First-principles data

We ran r²SCAN shifted to the HSE06 gap on rhombohedral La3SiN3Se2 (#148) and found that its absorption threshold for vertical transitions at α = 1 μm⁻¹ is 3.27 eV, its calculated optical absorption onset relative to Eg is 0.15 eV, its absorption threshold for vertical transitions at α = 10 μm⁻¹ is 3.61 eV, its direct contribution to the absorption coefficient at 589 nm is 0.00 per μm and its ideal solar cell efficiency for a 0.5 μm thick absorber with direct absorption only is 2.4 %.
We ran r²SCAN+rVV10 shifted to the HSE06 gap on Li2SrCaBr6 (R3) and found that its absorption threshold for vertical transitions at α = 1 μm⁻¹ is 5.96 eV, its calculated optical absorption onset relative to Eg is 0.08 eV, its absorption threshold for vertical transitions at α = 10 μm⁻¹ is 6.50 eV, its direct contribution to the absorption coefficient at 589 nm is 0.00 per μm and its ideal solar cell efficiency for a 0.5 μm thick absorber with direct absorption only is 0.0 %.
When trigonal Gd2H2BrCl3 (#156) is calculated with r²SCAN+rVV10 shifted to the HSE06 gap, the absorption threshold for vertical transitions at α = 1 μm⁻¹ is 5.25 eV, the calculated optical absorption onset relative to Eg is 0.14 eV, the absorption threshold for vertical transitions at α = 10 μm⁻¹ is 5.53 eV, the direct contribution to the absorption coefficient at 589 nm is 0.00 per μm and the ideal solar cell efficiency for a 0.5 μm thick absorber with direct absorption only is 0.0 %.
We ran r²SCAN+U shifted to the HSE06 gap on orthorhombic MnFeF4 (#30) and found that its absorption threshold for vertical transitions at α = 1 μm⁻¹ is 5.19 eV, its calculated optical absorption onset relative to Eg is 1.70 eV, its absorption threshold for vertical transitions at α = 10 μm⁻¹ is 6.63 eV, its direct contribution to the absorption coefficient at 589 nm is 0.00 per μm and its ideal solar cell efficiency for a 0.5 μm thick absorber with direct absorption only is 0.0 %.
We ran r²SCAN shifted to the HSE06 gap on tetragonal Cs2AgNbO4 (#82) and found that its absorption threshold for vertical transitions at α = 1 μm⁻¹ is 4.79 eV, its calculated optical absorption onset relative to Eg is 0.79 eV, its absorption threshold for vertical transitions at α = 10 μm⁻¹ is 5.81 eV, its direct contribution to the absorption coefficient at 589 nm is 0.00 per μm and its ideal solar cell efficiency for a 0.5 μm thick absorber with direct absorption only is 0.0 %.
When TlPuO2(CO3) (P63/mmc) is calculated with r²SCAN shifted to the HSE06 gap, the absorption threshold for vertical transitions at α = 1 μm⁻¹ is 5.49 eV, the calculated optical absorption onset relative to Eg is 1.01 eV, the absorption threshold for vertical transitions at α = 10 μm⁻¹ is 6.54 eV, the direct contribution to the absorption coefficient at 589 nm is 0.00 per μm and the ideal solar cell efficiency for a 0.5 μm thick absorber with direct absorption only is 0.0 %.
When triclinic SrAl2(P2O7)2 (#2) is calculated with r²SCAN shifted to the HSE06 gap, the absorption threshold for vertical transitions at α = 1 μm⁻¹ is 8.06 eV, the calculated optical absorption onset relative to Eg is 0.78 eV, the absorption threshold for vertical transitions at α = 10 μm⁻¹ is 9.17 eV, the direct contribution to the absorption coefficient at 589 nm is 0.00 per μm and the ideal solar cell efficiency for a 0.5 μm thick absorber with direct absorption only is 0.0 %.
We ran r²SCAN+rVV10 shifted to the HSE06 gap on VOF3 (Pca21) and found that its absorption threshold for vertical transitions at α = 1 μm⁻¹ is 5.26 eV, its calculated optical absorption onset relative to Eg is 0.23 eV, its absorption threshold for vertical transitions at α = 10 μm⁻¹ is 5.81 eV, its direct contribution to the absorption coefficient at 589 nm is 0.00 per μm and its ideal solar cell efficiency for a 0.5 μm thick absorber with direct absorption only is 0.0 %.
When trigonal Rb2GdYO4 (#164) is calculated with r²SCAN shifted to the HSE06 gap, the absorption threshold for vertical transitions at α = 1 μm⁻¹ is 5.39 eV, the calculated optical absorption onset relative to Eg is 0.18 eV, the absorption threshold for vertical transitions at α = 10 μm⁻¹ is 5.70 eV, the direct contribution to the absorption coefficient at 589 nm is 0.00 per μm and the ideal solar cell efficiency for a 0.5 μm thick absorber with direct absorption only is 0.0 %.
We ran r²SCAN shifted to the HSE06 gap+SOC on orthorhombic CsTlCu2I4 (#23) and found that its absorption threshold for vertical transitions at α = 1 μm⁻¹ is 3.41 eV, its calculated optical absorption onset relative to Eg is 0.15 eV, its absorption threshold for vertical transitions at α = 10 μm⁻¹ is 3.71 eV, its direct contribution to the absorption coefficient at 589 nm is 0.00 per μm and its ideal solar cell efficiency for a 0.5 μm thick absorber with direct absorption only is 1.7 %.
When TmInSnCl6 (P312) is calculated with r²SCAN+rVV10 shifted to the HSE06 gap (remark: 4f levels left out), the absorption threshold for vertical transitions at α = 1 μm⁻¹ is 4.09 eV, the calculated optical absorption onset relative to Eg is 0.03 eV, the absorption threshold for vertical transitions at α = 10 μm⁻¹ is 4.52 eV, the direct contribution to the absorption coefficient at 589 nm is 0.00 per μm and the ideal solar cell efficiency for a 0.5 μm thick absorber with direct absorption only is 0.0 %.
We ran r²SCAN+U shifted to the HSE06 gap on monoclinic Y2MnF8 (#12) and found that its absorption threshold for vertical transitions at α = 1 μm⁻¹ is 7.41 eV, its calculated optical absorption onset relative to Eg is 0.27 eV, its absorption threshold for vertical transitions at α = 10 μm⁻¹ is 9.30 eV, its direct contribution to the absorption coefficient at 589 nm is 0.00 per μm and its ideal solar cell efficiency for a 0.5 μm thick absorber with direct absorption only is 0.0 %.
We ran r²SCAN shifted to the HSE06 gap on monoclinic NaB3SeO7 (#14) and found that its absorption threshold for vertical transitions at α = 1 μm⁻¹ is 6.14 eV, its calculated optical absorption onset relative to Eg is 0.04 eV, its absorption threshold for vertical transitions at α = 10 μm⁻¹ is 6.38 eV, its direct contribution to the absorption coefficient at 589 nm is 0.00 per μm and its ideal solar cell efficiency for a 0.5 μm thick absorber with direct absorption only is 0.0 %.
When tetragonal K2Cm2Ti3O10 (#139) is calculated with r²SCAN shifted to the HSE06 gap, the absorption threshold for vertical transitions at α = 1 μm⁻¹ is 4.02 eV, the calculated optical absorption onset relative to Eg is 0.56 eV, the absorption threshold for vertical transitions at α = 10 μm⁻¹ is 4.77 eV, the direct contribution to the absorption coefficient at 589 nm is 0.00 per μm and the ideal solar cell efficiency for a 0.5 μm thick absorber with direct absorption only is 0.3 %.
We ran r²SCAN shifted to the HSE06 gap on rhombohedral PbZn(SO4)2 (#148) and found that its absorption threshold for vertical transitions at α = 1 μm⁻¹ is 6.45 eV, its calculated optical absorption onset relative to Eg is 0.38 eV, its absorption threshold for vertical transitions at α = 10 μm⁻¹ is 6.70 eV, its direct contribution to the absorption coefficient at 589 nm is 0.00 per μm and its ideal solar cell efficiency for a 0.5 μm thick absorber with direct absorption only is 0.0 %.
When monoclinic KCaMnBr5 (#15) is calculated with r²SCAN+U+rVV10 shifted to the HSE06 gap, the absorption threshold for vertical transitions at α = 1 μm⁻¹ is 5.29 eV, the calculated optical absorption onset relative to Eg is 0.08 eV, the absorption threshold for vertical transitions at α = 10 μm⁻¹ is 5.71 eV, the direct contribution to the absorption coefficient at 589 nm is 0.00 per μm and the ideal solar cell efficiency for a 0.5 μm thick absorber with direct absorption only is 0.0 %.
We ran r²SCAN+rVV10 shifted to the HSE06 gap on triclinic C16H18OS (#2) and found that its absorption threshold for vertical transitions at α = 1 μm⁻¹ is 5.20 eV, its calculated optical absorption onset relative to Eg is 0.29 eV, its absorption threshold for vertical transitions at α = 10 μm⁻¹ is 5.65 eV, its direct contribution to the absorption coefficient at 589 nm is 0.00 per μm and its ideal solar cell efficiency for a 0.5 μm thick absorber with direct absorption only is 0.0 %.
When triclinic Zr2ON2 (#1) is calculated with r²SCAN shifted to the HSE06 gap, the absorption threshold for vertical transitions at α = 1 μm⁻¹ is 3.43 eV, the calculated optical absorption onset relative to Eg is 0.52 eV, the absorption threshold for vertical transitions at α = 10 μm⁻¹ is 3.88 eV, the direct contribution to the absorption coefficient at 589 nm is 0.00 per μm and the ideal solar cell efficiency for a 0.5 μm thick absorber with direct absorption only is 1.9 %.
When NaBrF2 (P63/mmc) is calculated with r²SCAN shifted to the HSE06 gap, the absorption threshold for vertical transitions at α = 1 μm⁻¹ is 5.60 eV, the calculated optical absorption onset relative to Eg is 2.45 eV, the absorption threshold for vertical transitions at α = 10 μm⁻¹ is 6.55 eV, the direct contribution to the absorption coefficient at 589 nm is 0.00 per μm and the ideal solar cell efficiency for a 0.5 μm thick absorber with direct absorption only is 0.0 %.
When ordered Hf0.5Zr0.5O2 (#14) is calculated with r²SCAN shifted to the HSE06 gap, the absorption threshold for vertical transitions at α = 1 μm⁻¹ is 5.95 eV, the calculated optical absorption onset relative to Eg is 0.58 eV, the absorption threshold for vertical transitions at α = 10 μm⁻¹ is 6.25 eV, the direct contribution to the absorption coefficient at 589 nm is 0.00 per μm and the ideal solar cell efficiency for a 0.5 μm thick absorber with direct absorption only is 0.0 %.
We ran r²SCAN shifted to the HSE06 gap on trigonal BiScUO6 (#163) and found that its absorption threshold for vertical transitions at α = 1 μm⁻¹ is 3.34 eV, its calculated optical absorption onset relative to Eg is 0.28 eV, its absorption threshold for vertical transitions at α = 10 μm⁻¹ is 4.01 eV, its direct contribution to the absorption coefficient at 589 nm is 0.00 per μm and its ideal solar cell efficiency for a 0.5 μm thick absorber with direct absorption only is 1.9 %.
We ran r²SCAN shifted to the HSE06 gap on Ga3AlO6 (P-1) and found that its absorption threshold for vertical transitions at α = 1 μm⁻¹ is 4.73 eV, its calculated optical absorption onset relative to Eg is 0.10 eV, its absorption threshold for vertical transitions at α = 10 μm⁻¹ is 5.76 eV, its direct contribution to the absorption coefficient at 589 nm is 0.00 per μm and its ideal solar cell efficiency for a 0.5 μm thick absorber with direct absorption only is 0.0 %.
We ran r²SCAN+rVV10 shifted to the HSE06 gap on NdTmH2Br4 (P-6m2) (remark: 4f levels left out) and found that its absorption threshold for vertical transitions at α = 1 μm⁻¹ is 4.42 eV, its calculated optical absorption onset relative to Eg is 0.08 eV, its absorption threshold for vertical transitions at α = 10 μm⁻¹ is 4.93 eV, its direct contribution to the absorption coefficient at 589 nm is 0.00 per μm and its ideal solar cell efficiency for a 0.5 μm thick absorber with direct absorption only is 0.0 %.
When trigonal Tl3Bi(AsO4)2 (#164) is calculated with r²SCAN shifted to the HSE06 gap, the absorption threshold for vertical transitions at α = 1 μm⁻¹ is 4.07 eV, the calculated optical absorption onset relative to Eg is 0.31 eV, the absorption threshold for vertical transitions at α = 10 μm⁻¹ is 4.21 eV, the direct contribution to the absorption coefficient at 589 nm is 0.00 per μm and the ideal solar cell efficiency for a 0.5 μm thick absorber with direct absorption only is 0.0 %.